crystal & space group & system & functional & remark & result \\
\hline
RbSc3F10 & #51 & n-type carriers & HSE06 + spin-orbit coupling & - & maximum power factor per unit relaxation time (PF/τ) at 300 K 13 ×10¹⁰ W/(m K² s); maximum power factor per unit relaxation time (PF/τ) at 600 K 27 ×10¹⁰ W/(m K² s); maximum power factor per unit relaxation time (PF/τ) at 900 K 32 ×10¹⁰ W/(m K² s) \\
wurtzite GaAs & P63mc & holes & r²SCAN + spin-orbit coupling & The undoped crystal's own electrons and holes change the coefficient by 10 μV/K or more up to 10¹⁸ per cm³ at 900 K, and the second set's often at heavier doping and lower temperature too. Those values hang on the gap, and on giving electrons and holes the same relaxation time. r2SCAN usually makes a gap too narrow. HSE06 gives these bands a gap of 1.23 eV & peak relaxation-time-normalized power factor at 300 K with S at least 100 μV K⁻¹ in absolute value 3.8 ×10¹⁰ W/(m K² s); peak relaxation-time-normalized power factor at 600 K with S at least 100 μV K⁻¹ in absolute value 13 ×10¹⁰ W/(m K² s); peak relaxation-time-normalized power factor at 900 K with S at least 100 μV K⁻¹ in absolute value 32 ×10¹⁰ W/(m K² s) \\
Sr2CrO5 & C2/m & holes & HSE06 + spin-orbit coupling & - & maximum power factor per unit relaxation time (PF/τ) at 300 K 14 ×10¹⁰ W/(m K² s); maximum power factor per unit relaxation time (PF/τ) at 600 K 21 ×10¹⁰ W/(m K² s); maximum power factor per unit relaxation time (PF/τ) at 900 K 25 ×10¹⁰ W/(m K² s) \\
ordered Hf0.25Zr0.75O2 & #1 & hole-type charge carriers & r²SCAN + spin-orbit coupling & - & maximum power factor per unit relaxation time (PF/τ) at 300 K 12 ×10¹⁰ W/(m K² s); maximum power factor per unit relaxation time (PF/τ) at 600 K 32 ×10¹⁰ W/(m K² s); maximum power factor per unit relaxation time (PF/τ) at 900 K 44 ×10¹⁰ W/(m K² s) \\
ordered Sr0.5Ca0.5O2 & #12 & n-type carriers & HSE06 + spin-orbit coupling & - & maximum power factor per unit relaxation time (PF/τ) at 300 K 24 ×10¹⁰ W/(m K² s); maximum power factor per unit relaxation time (PF/τ) at 600 K 53 ×10¹⁰ W/(m K² s); maximum power factor per unit relaxation time (PF/τ) at 900 K 81 ×10¹⁰ W/(m K² s) \\
ordered Ga1.5Al0.5O3 & #148 & hole-type charge carriers & HSE06 + spin-orbit coupling & - & maximum power factor per unit relaxation time (PF/τ) at 300 K 23 ×10¹⁰ W/(m K² s) \\
Ca5Ta4O15 & #164 & n-type carriers & HSE06 + spin-orbit coupling & - & peak relaxation-time-normalized power factor at 300 K with S at least 100 μV K⁻¹ in absolute value 8.2 ×10¹⁰ W/(m K² s) \\
defect chalcopyrite mercury gallium telluride & - & hole-type charge carriers & r²SCAN + spin-orbit coupling & The undoped crystal's own electrons and holes change the coefficient by 10 μV/K or more up to 10¹⁸ per cm³ at 900 K, and the second set's often at heavier doping and lower temperature too. Those values hang on the gap, and on giving electrons and holes the same relaxation time. r2SCAN usually makes a gap too narrow. HSE06 gives these bands a gap of 1.25 eV & peak relaxation-time-normalized power factor at 300 K with S at least 100 μV K⁻¹ in absolute value 4.6 ×10¹⁰ W/(m K² s); peak relaxation-time-normalized power factor at 600 K with S at least 100 μV K⁻¹ in absolute value 19 ×10¹⁰ W/(m K² s) \\
WO3 & Im-3 & electrons & HSE06 + spin-orbit coupling & - & peak relaxation-time-normalized power factor at 300 K with S at least 100 μV K⁻¹ in absolute value 12 ×10¹⁰ W/(m K² s) \\
bismuth trioxide & #14 & n-type carriers & HSE06 + spin-orbit coupling & - & maximum power factor per unit relaxation time (PF/τ) at 300 K 8.4 ×10¹⁰ W/(m K² s); maximum power factor per unit relaxation time (PF/τ) at 600 K 14 ×10¹⁰ W/(m K² s); maximum power factor per unit relaxation time (PF/τ) at 900 K 17 ×10¹⁰ W/(m K² s) \\
SrTi(AsO4)2 & #12 & hole-type charge carriers & HSE06 + spin-orbit coupling & - & maximum power factor per unit relaxation time (PF/τ) at 300 K 14 ×10¹⁰ W/(m K² s); maximum power factor per unit relaxation time (PF/τ) at 600 K 25 ×10¹⁰ W/(m K² s); maximum power factor per unit relaxation time (PF/τ) at 900 K 32 ×10¹⁰ W/(m K² s) \\
ordered ZnTe0.5Se0.5 & #122 & n-type carriers & HSE06 + spin-orbit coupling & - & peak relaxation-time-normalized power factor at 900 K with S at least 100 μV K⁻¹ in absolute value 7.1 ×10¹⁰ W/(m K² s) \\
stillwellite-type barium borophosphate & - & n-type carriers & HSE06 + spin-orbit coupling & - & maximum power factor per unit relaxation time (PF/τ) at 300 K 2.9 ×10¹⁰ W/(m K² s); maximum power factor per unit relaxation time (PF/τ) at 600 K 7.9 ×10¹⁰ W/(m K² s); maximum power factor per unit relaxation time (PF/τ) at 900 K 13 ×10¹⁰ W/(m K² s) \\
ZnAlAsSe & #160 & hole-type charge carriers & HSE06 + spin-orbit coupling & - & peak relaxation-time-normalized power factor at 300 K with S at least 100 μV K⁻¹ in absolute value 6.4 ×10¹⁰ W/(m K² s); peak relaxation-time-normalized power factor at 600 K with S at least 100 μV K⁻¹ in absolute value 25 ×10¹⁰ W/(m K² s) \\
Tl2HgSiSe4 & #121 & n-type carriers & HSE06 + spin-orbit coupling & - & peak relaxation-time-normalized power factor at 300 K with S at least 100 μV K⁻¹ in absolute value 4.0 ×10¹⁰ W/(m K² s) \\
chalcopyrite silver aluminium telluride & - & n-type carriers & r²SCAN + spin-orbit coupling & - & peak relaxation-time-normalized power factor at 300 K with S at least 100 μV K⁻¹ in absolute value 1.5 ×10¹⁰ W/(m K² s) \\